Simulation summary

r2SCAN predicts that Ru2MgO5 (space group Imm2, No. 44) has a unit cell volume of 169.9 Å³ and a number of formula units Z of 2. r2SCAN predicts that Au4ScZr3 (space group I4mm, No. 107) has a unit cell volume of 318.1 Å³, a number of atoms in the cell of 16 and a volume per atom of 19.88 Å³. r²SCAN+D4 gives ZnSbO2Cl (space group P4mm, No. 99) a unit cell volume of 85.60 Å³ and a number of atoms in the cell of 5. r²SCAN+rVV10 gives CdZn5Te6 (space group P3m1) a unit cell volume of 349.8 Å³, a number of atoms in the cell of 12 and a volume per atom of 29.15 Å³.